## CoRh6Ir5 in Immm
r²SCAN results
magnetization M: 0.00 μB/atom